DFT results

EAM (force field) run on Fe3Pt4Cu (P4/mmm) finished: unit cell volume (8 atoms) = 102.7 Å³
DFT (r2SCAN) run on indium oxide fluoride (Pbcm) finished: unit cell volume (12 atoms) = 150.7 Å³, volume per atom = 12.56 Å³
DFT-LDA run on HfPd (Pmma) (remark: doubtful: it relaxed to a cell whose proportions differ from the given one's by over 8%) finished: unit cell volume = 67.44 Å³, number of formula units Z = 2
DFT (PBEsol) run on AlIn₄As₅ (R3m) finished: unit cell volume (hexagonal axes, 30 atoms) = 813.9 Å³, volume per atom = 27.13 Å³
B3LYP run on rutile iron difluoride (P4₂/mnm) finished: unit cell volume = 75.24 Å³, number of atoms in the cell = 6
r2SCAN+rVV10 run on Rh₃Fr₂Se₄ (Fmmm) finished: unit cell volume (36 atoms) = 1017 Å³
DFT (PBEsol) run on Bi₂AsSeCl (I4̄m2) finished: unit cell volume (10 atoms) = 269.6 Å³
DFT (r2SCAN) run on ScCoAl (R-3m) finished: unit cell volume (hexagonal axes) = 848.3 Å³, number of formula units Z = 18
r2SCAN+U run on Cs₂Np₃O₁₄Se₂ (P1̄) finished: unit cell volume (21 atoms) = 408.2 Å³
vdW-DF-C09 run on rutile-type ruthenia finished: unit cell volume (6 atoms) = 62.42 Å³
hybrid DFT (HSE06) run on K2HgPbO4 (P2/m) finished: unit cell volume (8 atoms) = 126.8 Å³, volume per atom = 15.86 Å³
SCAN run on orthorhombic palladium diselenide finished: unit cell volume = 274.6 Å³, number of atoms in the cell = 12, volume per atom = 22.88 Å³
MACE-MPA-0 (machine-learned potential) run on Ge2PbC3 (P3m1) (remark: doubtful: it relaxed to a cell whose proportions differ from the given one's by over 8%) finished: unit cell volume = 89.39 Å³, number of atoms in the cell = 6
DFT (r2SCAN) run on Ga₅Mg₅SrBa₄Na₅Se₂₀ (P1) finished: unit cell volume (40 atoms) = 1105 Å³
DFT (PBEsol) run on Al₂GaScN₄ (Cm) finished: unit cell volume = 187.6 Å³, number of formula units Z = 2
DFT (r2SCAN) run on CuMnFeO3 (P21/m) finished: unit cell volume = 135.1 Å³, number of formula units Z = 2
PET-OMat-S (machine-learned potential) run on GaZn₂Pd₄Mg (Amm2) finished: unit cell volume = 716.5 Å³, number of atoms in the cell = 48
DFT (PBE) run on diniobium pentoxide (Pmm2) finished: unit cell volume = 177.4 Å³, number of formula units Z = 2
DFT (r2SCAN) run on rock-salt bismuth monoselenide finished: unit cell volume = 229.8 Å³, number of formula units Z = 4
DFT-LDA run on CuZnV₃ (I4mm) finished: unit cell volume = 124.1 Å³, number of atoms in the cell = 10
DFT (r2SCAN) run on La₃SrSbSe₄ (R3) finished: unit cell volume (hexagonal axes) = 2400 Å³, number of formula units Z = 9
DFT (r2SCAN) run on CuOs₈Re₅ (P6̄m2) finished: unit cell volume (14 atoms) = 198.0 Å³
SOGGA11 run on Ta3PdIr2 (P4/mmm) finished: unit cell volume (Z = 1) = 97.68 Å³, volume per atom = 16.28 Å³
DFT (r2SCAN) run on Ba3CuPtO6 (C2/c) finished: unit cell volume = 690.8 Å³, number of formula units Z = 4